DFT results

1. (100) AgIn3Sb2Te2 surface in P-4m2, tetragonal, In2SbTe termination above AgInSbTe and, on the other side, AgInSbTe termination above In2SbTe: r2SCAN+rVV10 mean surface energy γ 0.51 J m-2, isotropic part of the mean tensile surface stress 0.3 N/m
2. Ag6SiO4(SO4) in I41/amd, tetragonal, (001)-oriented surface, 4 Ag termination above 4 O and, on the other side, 4 O termination above Ag: DFT (r2SCAN) mean surface energy γ 0.90 J m-2, isotropic part of the mean tensile surface stress 0.2 N/m
3. Sc3InS in Pnma, (001) surface, ending in Sc over S and, on the other side, ending in In over Sc: DFT (r2SCAN) mean surface energy γ 1.29 J m-2, isotropic part of the mean tensile surface stress 1.0 N/m
4. (110) Ti3Ni4Sb4 surface in I-42m, tetragonal, Ni termination above Ti2Sb2 and, on the other side, TiNi2Sb2 termination above Ni: DFT (r2SCAN) mean surface energy γ 1.65 J m-2, isotropic part of the mean tensile surface stress 1.1 N/m